Al4GeIr (I4_1/amd, #141)
functional: r²SCAN
shear elastic modulus: 57.2 GPa
elastic modulus: 146 GPa
transverse contraction ratio: 0.28
density ρ: 5.85 g/cc
bulk modulus (K): 110 GPa
universal anisotropy index A^U: 0.34

InIrZr6 (R-3, #148)
functional: r²SCAN
reflectivity (450 nm): 52 %
reflectivity (550 nm): 59 %
reflectivity (633 nm): 61 %
reflectivity (650 nm): 61 %

VW (Cmmm, #65), in the unit cell of TaW
functional: r²SCAN
EPC constant λ: 0.664
mean free path of electrons at room temperature: 4.366 nm

RbZnVCl6 (C2)
functional: r²SCAN+U+rVV10 shifted to the HSE06 gap
photon energy at which the direct absorption coefficient reaches 1 μm⁻¹: 3.13 eV
theoretical absorption onset relative to the band gap: 0.10 eV
α at 589 nm (direct transitions only): 0.00 per μm
theoretical maximum power conversion efficiency of a 0.5 μm thick solar cell from direct absorption: 1.0 %

rock-salt lithium fluoride (100)/orthorhombic copper antimony disulfide (001) interface
functional: r²SCAN+rVV10
interfacial work of separation: 0.227 J m⁻²
d_min (film–substrate): 3.12 Å
interface dipole (ID): -0.264 eV

CoIr9Ru2 (P4/mmm, #123), Rh dopant on a Co site (RhCo), 1/4 substitution
functional: SevenNet-l3i5 (machine-learned potential)
energy of substitution: 0.06 eV

BaIrO5Sr2 (Immm, #71)
functional: r²SCAN
Ba 5p orbital occupancy per atom: 5.9
normalized first moment of the occupied Ba 5p projected density of states about the VBM: -12.51 eV
Ir 5d orbital occupancy per atom: 6.7
normalized first moment of the occupied Ir 5d projected density of states about the VBM: -3.60 eV
O 2p orbital occupancy per atom: 5.1
normalized first moment of the occupied O 2p projected density of states about the VBM: -3.40 eV

AlCdSbTe (R3m, #160), Sb vacancy defect (VSb)
functional: DD-RSH-CAM
remark: further charges may be stable
(2-/3-) defect level above the top of the valence band: 1.74 eV
(2-/3-) defect level below the bottom of the conduction band: 0.23 eV

AgPtY2 (Pmc2_1, #26)
functional: r²SCAN
L* (CIELAB colour): 75
CIE a*: 4
CIELAB yellow-blue coordinate b*: 6
chroma (C*_ab): 7

H7Mg3V (P6_3/mmc, #194)
functional: r²SCAN
V–H nearest-neighbor distance: 1.76 Å
Mg–H nearest-neighbor distance: 1.91 Å

B2CdH8 (P4_2nm, #102)
functional: r²SCAN
hull distance: 34 meV/atom
cohesion energy: 2.95 eV/atom
density ρ: 2.26 g/cc

Al12Mg16Sn (Cm, #8)
functional: r²SCAN
shortest Al–Al distance: 2.66 Å
Mg–Al nearest-neighbor distance: 2.86 Å
Al–Sn nearest-neighbor distance: 2.89 Å
shortest Mg–Mg distance: 3.02 Å

α-O7V2Zn2 (C2/c, #15), H interstitial defect (H_i)
functional: r²SCAN with HSE06 band edges
zero-phonon line energy E_ZPL for capture of a hole by the defect with charge 0: 2.73 eV
Franck–Condon shift for hole capture at charge 0: 0.70 eV
⟨ħω⟩ (h⁺ capture, initial q = 0): 98 meV
peak photon energy emitted if hole capture by the 0 charge state is radiative: 2.03 eV

Ba2S2Se2V (I4/mmm, #139), in the unit cell of Ba2TaS2Se2
functional: PBEsol
net spin moment: 0.13 μ_B/atom

La2NiAgZn (P21/m), (001) surface, ending in LaAg over Zn
functional: r²SCAN
work function: 2.90 eV

Ba2CuSr2 (P4/mmm, #123)
functional: r²SCAN
zz component of the Sr electric-field-gradient tensor in its principal axis system: -5.74 ×10²¹ V/m²
Sr quadrupolar asymmetry parameter η_Q: 0.00
modulus of the strontium nuclear quadrupole coupling e²Qq/h: 42.3 MHz
highest NQR transition frequency for Sr: 7.05 MHz
zz component of the Cu electric-field-gradient tensor in its principal axis system: 2.01 ×10²¹ V/m²
Cu quadrupolar asymmetry parameter η_Q: 0.00